Simulation summary

Formula  Symmetry  Functional  Result
Mo3Zr  P4/mmm  DFT (r2SCAN)  average Bader volume of Zr 14.2 Å3; average Bader volume of Mo 17.9 Å3
BaTlLiCl4  P21/m  r2SCAN+rVV10  average Bader volume of Li 3.3 Å3; average Bader volume of Tl 32.0 Å3; average Bader volume of Ba 26.2 Å3; average Bader volume of Cl 33.0 Å3
CoZnTeO6  P-31c  r2SCAN+U  average Bader volume of Zn 9.0 Å3; average Bader volume of Co 6.6 Å3; average Bader volume of Te 8.5 Å3; average Bader volume of O 11.7 Å3
UGd2O6  Immm  DFT (r2SCAN)  average Bader volume of Gd 13.8 Å3; average Bader volume of U 13.8 Å3; average Bader volume of O 12.4 Å3
Ga2InAg4  Cmmm  DFT (r2SCAN)  average Bader volume of Ag 18.7 Å3; average Bader volume of In 21.6 Å3; average Bader volume of Ga 17.2 Å3
Sr2AuGe  P21/m  DFT (r2SCAN)  average Bader volume of Sr 21.6 Å3; average Bader volume of Au 37.5 Å3; average Bader volume of Ge 37.3 Å3
LaRuO4F  C2/m  DFT (r2SCAN)  average Bader volume of La 18.0 Å3; average Bader volume of Ru 13.3 Å3; average Bader volume of O 17.3 Å3; average Bader volume of F 17.4 Å3
Ca3Zn8In3  Immm  DFT (r2SCAN)  average Bader volume of Ca 14.5 Å3; average Bader volume of Zn 20.3 Å3; average Bader volume of In 26.0 Å3
RhPTe  P213  DFT (r2SCAN)  average Bader volume of Rh 16.4 Å3; average Bader volume of P 17.0 Å3; average Bader volume of Te 22.4 Å3
ReInSr2N4  P-1  DFT (r2SCAN)  average Bader volume of Sr 18.3 Å3; average Bader volume of In 27.4 Å3; average Bader volume of Re 13.0 Å3; average Bader volume of N 17.3 Å3
HgGa2SnCl8  R-3m  r2SCAN+rVV10  average Bader volume of Hg 43.0 Å3; average Bader volume of Ga 10.7 Å3; average Bader volume of Sn 24.3 Å3; average Bader volume of Cl 30.8 Å3
NaAgGa2S4  I-4  DFT (r2SCAN)  average Bader volume of Na 9.7 Å3; average Bader volume of Ag 23.2 Å3; average Bader volume of Ga 12.6 Å3; average Bader volume of S 29.9 Å3
Zn2Rh4NiTi  P4/mmm  DFT (r2SCAN)  average Bader volume of Ti 8.8 Å3; average Bader volume of Ni 10.7 Å3; average Bader volume of Rh 16.5 Å3; average Bader volume of Zn 10.6 Å3
KTaS4  C2/c  r2SCAN+rVV10  average Bader volume of K 21.1 Å3; average Bader volume of Ta 12.5 Å3; average Bader volume of S 30.1 Å3
RbIn(SeO4)2  R-3  DFT (r2SCAN)  average Bader volume of Rb 27.6 Å3; average Bader volume of In 11.4 Å3; average Bader volume of Se 8.4 Å3; average Bader volume of O 16.7 Å3
NiSbSe  Pmn21  DFT (r2SCAN)  average Bader volume of Ni 12.6 Å3; average Bader volume of Sb 23.1 Å3; average Bader volume of Se 23.0 Å3